r2SCAN+rVV10 run on In-Sn-Bi compound In₂SnBi₂ (C2/m, monoclinic) finished: net moment = 0.00 μB per atom
hybrid DFT (HSE06) run on alpha-Al₂O₃ (R3̄c, rhombohedral), sodium replacing aluminum (remark: further charges may be stable) finished: transition level above valence band (0/-1) = 0.76 eV, transition level below conduction band (0/-1) = 7.34 eV, transition level above valence band (-1/-2) = 1.60 eV, transition level below conduction band (-1/-2) = 6.49 eV
RPA@r2SCAN run on Ba-Pb compound BaPb₂ (P3̄m1, trigonal) finished: energy of formation = -0.54 eV per atom
DFT (r2SCAN) run on strontium palladium silicide (SrPdSi₂) (Cmcm, orthorhombic) finished: states at the Fermi level per eV per atom of its element (Sr 4d) = 0.36, states at the Fermi level per eV per atom of its element (Pd 4d) = 0.26, states at the Fermi level per eV per atom of its element (Si 3p) = 0.40
BEEF-vdW run on Ag₂C₃S₃ (P1̄, triclinic) (remark: doubtful: it includes the strain energy of another functional's geometry) finished: energy of formation = 0.09 eV per atom
HSE06+BSE run on strontium zinc fluoride (SrZnF₄) (Cmcm, orthorhombic) finished: binding energy of the lowest direct exciton = 1.589 eV, energy of the lowest bright exciton = 4.878 eV, refractive index at 589 nm with excitons = 1.491 [expt.: SrZnF4 (I41/a): refractive index = 1.455 (at 589 nm, mean index of uniaxial crystal)]
DFT (r2SCAN) run on CaPdAuBi (F-43m) finished: electrons per atom (filled shells, Bi 6p) = 3.8, band centre from the Fermi level (filled shells, Bi 6p) = -3.43 eV
DFT-LDA run on cesium rubidium bromide (Cs₂RbBr₃) (P3̄m1, trigonal) finished: mean electron mass = 0.33 electron masses